Computed values

GaAlSb2 (R3m) was studied in PET-OMat-S (machine-learned potential), where its cell volume V (hexagonal axes, 12 atoms) equals 361.6 Å³ and its volume per atom equals 30.14 Å³. Within PBE+D3(BJ), Be2BiI (P3m1) is found to have a cell volume V of 100.7 Å³ and a number of atoms in the cell of 4.